Computed values

Fe4Pt3CuNi [Cm] by DFT (PBEsol) => volume of the unit cell 227.7 Å³, number of atoms in the cell 18
SnW2S8 [P-3m1] by r2SCAN+D3(BJ) => volume of the unit cell 285.0 Å³, number of atoms in the cell 11
Ba<sub>2</sub>HfO<sub>4</sub> [I4/mmm] by rev-vdW-DF2 => cell volume (14 atoms) 233.5 Å³
WMoSi<sub>4</sub> [P4/mmm] by DFT (r2SCAN) => unit cell volume 80.34 Å³, number of formula units Z 1
Zn18W17MoN36 [P-6m2] by DFT (r2SCAN) => unit-cell volume 707.8 Å³, number of atoms in the cell 72, volume per atom 9.830 Å³
LaAg3Ga3 [P21/m] by DFT (r2SCAN) => unit-cell volume (Z = 2) 278.7 Å³
AgCuAl<sub>6</sub> [Fm-3m] by HSE03 => unit cell volume (Z = 4) 512.8 Å³
Ba<sub>2</sub>ErVO<sub>6</sub> [Fm-3m] by PBE+U => unit cell volume 570.4 Å³, number of atoms in the cell 40
Ni<sub>2</sub>AgAl<sub>3</sub> [P4/mmm] by MACE-MPA-0 (machine-learned potential) => unit cell volume 80.71 Å³, number of formula units Z 1
TaWMo<sub>2</sub>Se<sub>8</sub> [P-6m2] by PBE+D3(BJ) => cell volume V 242.1 Å³, number of atoms in the cell 12, volume per atom 20.18 Å³
La<sub>6</sub>Ir<sub>2</sub>PtN [P2<sub>1</sub>/c] by DFT (r2SCAN) => volume of the conventional unit cell 537.8 Å³, number of atoms in the cell 20
barium monoferrite (BaFe<sub>2</sub>O<sub>4</sub>) [P6<sub>3</sub>22] by hybrid DFT (HSE06) => conventional cell volume (14 atoms) 228.3 Å³
HZO (HfZrO<sub>4</sub>) [P2<sub>1</sub>/c] by DFT (LDA) => cell volume V 147.4 Å³, number of atoms in the cell 12, volume per atom 12.28 Å³
ScZn<sub>2</sub>In [P4/mmm] by DFT (PBEsol) => unit cell volume 71.36 Å³, number of atoms in the cell 4
Ag<sub>2</sub>CuMnO<sub>4</sub> [C2/m] by r2SCAN+U => volume of the conventional unit cell (16 atoms) 193.4 Å³, volume per atom 12.09 Å³
In2GeS [I-42d] by DFT (r2SCAN) => cell volume V (16 atoms) 444.9 Å³, volume per atom 27.81 Å³